Computed values

1. N4ScZr4(001) surface (I4/m, no. 87): DFT (r2SCAN) workfunction 2.60 eV